When holes in cubic K2SiF6 (Fm-3m) is calculated with HSE06+SOC (remark: The holes are so heavy that they may hop rather than move in bands, which the calculation assumes), the Seebeck coefficient (1e+18 cm⁻³ doping, 600 K) is 894 μV K⁻¹, the Seebeck coefficient (1e+19 cm⁻³ doping, 600 K) is 696 μV K⁻¹, the Seebeck coefficient (1e+20 cm⁻³ doping, 600 K) is 497 μV K⁻¹ and the Seebeck coefficient (1e+21 cm⁻³ doping, 600 K) is 298 μV K⁻¹.
When I-42d ZnSnAs2(110) on I-42d AgInS2(110) is calculated with r²SCAN+rVV10 with HSE06 band edges (remark: not checked against measurements), the ΔEv (ZnSnAs2 relative to AgInS2) is 0.96 eV and the ΔEc (ZnSnAs2 relative to AgInS2) is 0.15 eV.
We ran GGA-PBEsol on the (100) surface plane of CeCo2Ge2 (I4/mmm) (4.0 Å thick film) (remark: doubtful: the gap is so narrow that the bands may be crossed or inverted) and found that its calculated minimum direct band gap is 0.441 eV.
We ran r²SCAN+rVV10 with HSE06 band edges on an iridium(111)/quartz-structured germanium dioxide (0001) stack and found that its n-type barrier height is 0.93 eV.
We ran r²SCAN+rVV10 on amorphous 68HfO2–32SrO (mol%) (remark: a learned potential made the glass) and found that its density is 7.699 g/cc, its Young's modulus of elasticity is 108.049 GPa, its mean cationic coordination number ⟨CN⟩ is 6.320, its mean nearest-neighbour bond distance is 2.262 Å and its E_form is -3.630 eV atom⁻¹.
When Ca on BP(001) is calculated with r²SCAN with HSE06 band edges (remark: this method failed a lab check: a barrier's change between two contacts on one III–V crystal; this method failed a lab check: a barrier's change between two nitrides or other such compounds on Si or Ge), the n-type barrier height is 0.64 eV and the p-type barrier height is 1.31 eV.
When the amorphous SiO2/largely crystalline HfO2 stack with an Ba–Mg oxide layer, 50% Ba and 50% Mg is calculated with r2SCAN meta-GGA (remark: a learned potential made the glass), the ΔVt is -0.983 V, the thickness gain is 2.297 Å and the relative energy per cation (crystalline oxide = 0) is -0.790 eV.
When Pb2YNbO6 (C2/m) is calculated with M06-SX, the photon energy at which the absorption coefficient reaches 10 μm⁻¹ is 4.410 eV, the optical reflectance for 589 nm light is 17.41 %, the 589 nm refractive index is 2.432, the extinction coefficient at 589 nm is 0.000, the 193 nm refractive index is 2.393 and the extinction coefficient at 193 nm is 1.475.
We ran r²SCAN+rVV10 on ordered CaSn0.5Ge0.5Se2 (P2/m) and found that its dE_g/dP is -19.3 meV/GPa, its calculated band-gap deformation potential dE_g/d ln V is 1.08 eV, its calculated V(∂Eg^dir/∂V) is 1.08 eV and its modulus of hydrostatic compression is 56.1 GPa.
We ran HSEsol on Pd substituting for Ni in Ti2NiAu (P4mm) (1 in 8) and found that its density of states N(E) averaged over approximately EF ± 0.4 eV is 0.494 states/eV per atom.
We ran PBE0 on a nearest-neighbor Ga_Zn–Mg_Zn pair in IGZO (P2/m) (ordered alloy structure) and found that its Eb for Ga_Zn• + Mg_Zn× -> (Ga_Zn-Mg_Zn)• (positive = bound) is 0.01 eV.
We ran r²SCAN with HSE06 band edges on the Si_As defect in silver thioarsenate (Pmn21) (under the most favorable growth conditions for the defect) and found that its formation energy (EF = Eg/2) is 0.16 eV.
When a-Ge20Si12As5Se63 is calculated with r²SCAN+rVV10 (remark: a learned potential made the glass), the density is 3.94 g/cc.
When monolayer WSSe (S side down) on Ag(111) is calculated with r²SCAN+rVV10 with HSE06 band edges (remark: this method failed a lab check: a barrier's change between two contacts, against spectra), the n-type barrier height is 0.336 eV and the p-type barrier height is 1.594 eV.
When YSc2GaC (P4/mmm) is calculated with GGA-PBEsol, the elastic stiffness coefficient c33 is 226.8 GPa, the elastic stiffness coefficient c44 is 67.18 GPa, the ν_VRH is 0.182, the polycrystalline longitudinal elastic wave velocity vl is 6.713 km s⁻¹, the transverse acoustic velocity vT in polycrystalline form is 4.186 km s⁻¹ and the elastic Debye temperature θD is 514.4 K.
When Ta2Ni(211) [I4/mcm] on gallium selenide (0001) [P-6m2] is calculated with r²SCAN+rVV10 with HSE06 band edges (remark: this method failed a lab check: a barrier's change between two metals on one substrate), the n-type barrier height is 1.14 eV and the p-type barrier height is 0.64 eV.
We ran r2SCAN meta-GGA on Cs2KAsO4 (P21/m) and found that its C46 is 0.5 GPa.
When conduction electrons in ZnGaAlSe4 (I-4) is calculated with r²SCAN+SOC, the (S²σ/τ)_max at T = 300 K is 3.8 ×10¹⁰ W/(m K² s), the (S²σ/τ)_max at T = 600 K is 14 ×10¹⁰ W/(m K² s) and the (S²σ/τ)_max at T = 900 K is 28 ×10¹⁰ W/(m K² s).
We ran r2SCAN meta-GGA on NiZn2In (Cmcm) and found that its C11 is 106 GPa, its C12 is 89.5 GPa, its C13 is 70.6 GPa, its C22 is 139 GPa, its C23 is 50.1 GPa and its C33 is 127 GPa.
When Ba3Zn3(TeO6)(PO4)2 (P321) is calculated with r2SCAN meta-GGA, the modulus of rigidity is 36.8 GPa, the Young's modulus of elasticity is 97.0 GPa, the Poisson ratio (ν) is 0.32, the density is 5.14 g/cc, the modulus of hydrostatic compression is 85.4 GPa and the AU is 0.36.
We ran r2SCAN meta-GGA on Ta2RhPt (Cmmm) and found that its minimum rhodium–platinum bond distance d_min is 2.82 Å and its first-neighbor distance r(Ta–Ta) is 2.82 Å.
We ran r2SCAN meta-GGA on Ti3InB (Pm-3m) and found that its V/N is 16.1 Å³/atom.
When ordered InTe0.5Se0.5 (P3m1) is calculated with HSE06+D3, the calculated VBM–CBM gap is 0.85 eV.
When Ti2PdC (P63/mmc) is calculated with r2SCAN meta-GGA, the bulk elastic modulus is 182 GPa.